beta-NbON, small hole polaron
functional: DFT-r2SCAN
remark: no self-trapped carrier was found
E_trap: 0.00 eV